Calculated properties

formula	space group	system	theory	remark	result	measured
Bi1 Li6 Na1 O6	R-3m	-	r2SCAN	-	calculated lowest direct bandgap including spin-orbit interaction 2.20 eV	-
Ni9Al2Sb	P4/mmm	-	r2SCAN	-	shear modulus of elasticity 101 GPa; modulus of elasticity in tension 259 GPa; Poisson ratio (ν) 0.28; crystallographic density Dx 8.48 g cm⁻³; hydrostatic bulk modulus 197 GPa; universal anisotropy factor AU 0.43	-
As1 Hf1 Ti2	Cmcm	-	r2SCAN	-	magnetic moment per atom 0.00 μB per atom	-
Zr4CN	I41md	-	r2SCAN	-	spectral reflectance R(λ) at 450 nm 38 %; spectral reflectance R(λ) at 550 nm 40 %; spectral reflectance R(λ) at 633 nm 44 %; spectral reflectance R(λ) at 650 nm 44 %	-
Al3 Cu5	Cmmm	-	r2SCAN	-	C44 22.0 GPa; C55 117 GPa; C66 124 GPa	-
Ga7 Te10	R32	-	r²SCAN+rVV10	-	rms vibrational amplitude of gallium along a single axis at T = 0 K 0.046 Å; rms vibrational amplitude of tellurium along a single axis at T = 0 K 0.042 Å	-
As2 Cs1 S7 Y1	C2	-	r²SCAN+rVV10	-	principal component of the electric field gradient at the arsenic site 8.08 ×10²¹ V/m²; EFG asymmetry parameter η at the As site 0.11; magnitude of CQ(As) 60.7 MHz; highest zero-field quadrupole resonance frequency of the As nuclei 30.4 MHz	-
Al3 Nb2 Pt1	P6_3/mmc	-	r2SCAN	-	unscreened Drude plasma energy 3.02 eV; minimum Drude plasma frequency over polarization directions 2.30 eV; energy of the lowest plasmon mode 20.08 eV; solar absorptance αs (opaque) 43 %; light transmittance τv of a 10 nm layer 22 %; hyperbolic bandwidth 0.00 eV	-
La2PdAu3	Pmm2	-	r2SCAN	elastically unstable	C11 89.0 GPa; C12 63.7 GPa; C13 44.7 GPa; C22 131 GPa; C23 120 GPa; C33 137 GPa	-
Cu1 Te2 Zr6	P-62m	-	r²SCAN+SOC	-	electronic density of states near the Fermi level (within about 0.2 eV) 0.504 states/eV per atom	-
Cs2 Pd2 Te4 U1	C2/m	-	r²SCAN+rVV10	-	magnitude of CQ(Pd) 99.6 MHz; highest zero-field quadrupole resonance frequency of the Pd nuclei 26.9 MHz	-
AgCu(BF4)2	P-3m1	-	r2SCAN	elastically unstable	C11 53.3 GPa; C12 40.6 GPa; C13 35.1 GPa; C33 48.5 GPa; C44 -3.9 GPa; C14 -1.3 GPa	-
Ba1 In2 Ir1 Mg1	P4/mmm	-	r2SCAN	-	principal component of the electric field gradient at the barium site 0.79 ×10²¹ V/m²; EFG asymmetry parameter η at the Ba site 0.00; magnitude of CQ(Ba) 4.52 MHz; highest zero-field quadrupole resonance frequency of the Ba nuclei 2.26 MHz; principal component of the electric field gradient at the magnesium site -4.77 ×10²¹ V/m²; EFG asymmetry parameter η at the Mg site 0.00	-
Ag6 F8 Sr1	R-3	CB electrons	r²SCAN with spin–orbit coupling	The undoped crystal's own electrons and holes change the coefficient by 10 μV/K or more up to 10¹⁸ per cm³ at 900 K, and the second set's often at heavier doping and lower temperature too. Those values hang on the gap, and on giving electrons and holes the same relaxation time. r2SCAN usually makes a gap too narrow. HSE06 gives these bands a gap of 2.39 eV	thermopower at 300 K for a doping level of 1e+18 cm⁻³ -432 uV/K; thermopower at 300 K for a doping level of 1e+19 cm⁻³ -239 uV/K; thermopower at 300 K for a doping level of 1e+20 cm⁻³ -84 uV/K	-
Ge1 O1 Rb1 S2 Tl1	C2/m	-	r²SCAN+rVV10 shifted to the HSE06 gap	-	direct absorption edge (α = 1 μm⁻¹) 3.42 eV; calculated absorption edge offset above Eg 0.12 eV; direct absorption edge (α = 10 μm⁻¹) 3.98 eV; absorption coefficient at 589 nm from direct transitions 0.00 per μm; photovoltaic efficiency limit of a 0.5 μm film from direct optical transitions 1.5 %	-
rock salt LuBi	-	-	r²SCAN+rVV10	-	crystallographic density Dx 10.87 g cm⁻³; ΔE vs. competing phases -300 meV/atom; cohesion energy 4.50 eV/atom; N(EF) 0.11 per eV per atom	-
Mg2Pd5Sb2	P4/mmm	-	r2SCAN	-	ε1 at 633 nm -11; optical dielectric constant (imaginary part, 633 nm) 16	-
Pd4Pt2B	Fddd	-	r2SCAN	-	bulk modulus K 195 GPa	-
O9 Se3 Zn1	Cc	-	r2SCAN	-	ΔE_hull 70 meV/atom; cohesion energy 3.40 eV/atom; crystallographic density Dx 3.74 g cm⁻³	-
Hf1 Ni1 Si2	Immm	-	r2SCAN	-	Drude plasma energy ħΩ_p 2.63 eV; root-mean-square Fermi velocity 2.87 ×10⁵ m/s; ρ0λ product 22.3 ×10⁻¹⁶ Ω m²; min. plasma freq. 2.40 eV; maximum Drude plasma frequency 2.90 eV; ρ × λ (best axis) 18.3 ×10⁻¹⁶ Ω m²	-
oP10-CrB4(100)/perovskite SrBiO3(011) stack	-	-	r²SCAN+rVV10	this method failed a lab check: work of separation	interface separation energy 3.65 J m-2	-
antifluorite Be2C	-	-	r2SCAN	-	ΔEf -0.29 eV/atom	formation enthalpy = -27.96 kcal/mol (298.15 K)
MgHfN2	R-3m	(10-14) surface	r2SCAN	-	surface energy σ 1.36 J m-2	-
Cl5 Cs12 O3	P-62m	-	r²SCAN+rVV10	-	average Bader volume of Cs 40.7 Å3; average Bader volume of O 20.4 Å3; average Bader volume of Cl 37.7 Å3	-
Co22B6Sb	Fm-3m	-	r2SCAN	-	occupation n_5p per Sb atom 3.5; Sb 5p-band center vs. EF (occupied states) -5.67 eV	-
La3 O1 Si2	C2/c	-	r²SCAN+rVV10	-	crystallographic density Dx 5.44 g cm⁻³; ΔE vs. competing phases 90 meV/atom; cohesion energy 5.72 eV/atom; N(EF) 0.52 per eV per atom	-
Al1 Bi1 O6 Zn2	R3	-	SevenNet-l3i5 (machine-learned potential)	-	average volume per atom 11.2 A^3/atom	-
tetragonal niobium phosphide (101)/monoclinic SrBi2O4(100) stack	-	-	r²SCAN+rVV10	this method failed a lab check: work of separation	interface separation energy 1.09 J m-2	-
Ca1 Ga2 In1	P4/mmm	-	r2SCAN	-	CIELAB lightness 93; CIELAB red-green coordinate a* 0.00; yellowness (b*) 0.00; chroma C* 0.00	-
N3 Sc4 Zn1	P6_3/mmc	Fe-on-Zn substitution (Fe_Zn), 16.7% Fe	r2SCAN	-	unit-cell parameter a 3.187 Å; lattice parameter c 24.62 Å; doped-site bond distance d_avg, averaged over the 12 nearest neighbours 3.075 Å; relative change in mean atomic volume -0.383 %	-
Bi1 F6 Ru1	R-3	Ti-on-Ru substitution (Ti_Ru), 1 in 4	r2SCAN	-	unit-cell parameter a 5.293 Å; lattice parameter c 14.96 Å; doped-site bond distance d_avg, averaged over the 6 nearest neighbours 1.910 Å; relative change in mean atomic volume 0.055 %	-
C4H12BKO12Sr	P1	-	r²SCAN+rVV10	-	band gap pressure coefficient -16.3 meV/GPa; calculated V(dE_g/dV) 0.65 eV; calculated aV (lowest direct gap) 0.65 eV; hydrostatic bulk modulus 39.9 GPa	-